DFT results

We ran r2SCAN on tellurohauchecornite (BiNi₉TeS₈) (remark: metallic, and in good metals electrons carry most of the heat) and found that its bulk over shear modulus is 1.89, its longitudinal sound speed is 5.00 km/s, its transverse sound speed is 2.78 km/s, its mean sound speed is 3.10 km/s, its Debye temperature is 374 K and its minimum lattice thermal conductivity is 0.96 W/(m K).

When Ca₆TaO₈ (space group No. 225) is calculated with r2SCAN (remark: metallic, and in good metals electrons carry most of the heat), the bulk over shear modulus is 1.51, the longitudinal sound speed is 6.95 km/s, the transverse sound speed is 4.12 km/s, the mean sound speed is 4.56 km/s, the Debye temperature is 561 K and the minimum lattice thermal conductivity is 1.4 W/(m K).

When La₃Ni₃Al (space group No. 63) is calculated with r2SCAN (remark: metallic, and in good metals electrons carry most of the heat), the bulk over shear modulus is 8.54, the longitudinal sound speed is 3.28 km/s, the transverse sound speed is 1.04 km/s, the mean sound speed is 1.19 km/s, the Debye temperature is 127 K and the minimum lattice thermal conductivity is 0.39 W/(m K).

When La₂CoPtN (space group No. 123) is calculated with r2SCAN (remark: metallic, and in good metals electrons carry most of the heat), the bulk over shear modulus is 2.66, the longitudinal sound speed is 4.27 km/s, the transverse sound speed is 2.14 km/s, the mean sound speed is 2.40 km/s, the Debye temperature is 264 K and the minimum lattice thermal conductivity is 0.65 W/(m K).

When ScZr₂Al₃ (space group No. 74) is calculated with r2SCAN (remark: metallic, and in good metals electrons carry most of the heat), the bulk over shear modulus is 1.74, the longitudinal sound speed is 6.28 km/s, the transverse sound speed is 3.58 km/s, the mean sound speed is 3.98 km/s, the Debye temperature is 442 K and the minimum lattice thermal conductivity is 1.0 W/(m K).

When V₃Ir₅ (space group No. 38) is calculated with r2SCAN (remark: metallic, and in good metals electrons carry most of the heat), the bulk over shear modulus is 1.85, the longitudinal sound speed is 5.65 km/s, the transverse sound speed is 3.17 km/s, the mean sound speed is 3.53 km/s, the Debye temperature is 438 K and the minimum lattice thermal conductivity is 1.2 W/(m K).

When DyFeO₃ orthoferrite is calculated with r²SCAN+U, the bulk over shear modulus is 2.15, the longitudinal sound speed is 6.38 km/s, the transverse sound speed is 3.42 km/s, the mean sound speed is 3.82 km/s, the Debye temperature is 507 K and the minimum lattice thermal conductivity is 1.5 W/(m K).

When Hf₅NiSn₃ (space group No. 193) is calculated with r2SCAN (remark: metallic, and in good metals electrons carry most of the heat), the bulk over shear modulus is 1.94, the longitudinal sound speed is 4.23 km/s, the transverse sound speed is 2.34 km/s, the mean sound speed is 2.60 km/s, the Debye temperature is 284 K and the minimum lattice thermal conductivity is 0.67 W/(m K).

We ran r2SCAN on Cs₂CdFe(CN)₆ (space group No. 225) and found that its bulk over shear modulus is 4.80, its longitudinal sound speed is 4.66 km/s, its transverse sound speed is 1.88 km/s, its mean sound speed is 2.13 km/s, its Debye temperature is 237 K and its minimum lattice thermal conductivity is 0.65 W/(m K).

We ran r2SCAN on Ba₄Cu₃ScO₉ (space group No. 223) (remark: metallic, and in good metals electrons carry most of the heat) and found that its bulk over shear modulus is 1.96, its longitudinal sound speed is 5.80 km/s, its transverse sound speed is 3.19 km/s, its mean sound speed is 3.56 km/s, its Debye temperature is 432 K and its minimum lattice thermal conductivity is 1.1 W/(m K).

When Sc₂Hf (space group No. 12) is calculated with r2SCAN (remark: metallic, and in good metals electrons carry most of the heat), the bulk over shear modulus is 1.54, the longitudinal sound speed is 4.61 km/s, the transverse sound speed is 2.72 km/s, the mean sound speed is 3.01 km/s, the Debye temperature is 312 K and the minimum lattice thermal conductivity is 0.68 W/(m K).

When V5Ga2Si (space group I4/mcm) is calculated with r2SCAN (remark: metallic, and in good metals electrons carry most of the heat), the bulk over shear modulus is 1.45, the longitudinal sound speed is 6.61 km/s, the transverse sound speed is 3.96 km/s, the mean sound speed is 4.38 km/s, the Debye temperature is 544 K and the minimum lattice thermal conductivity is 1.4 W/(m K).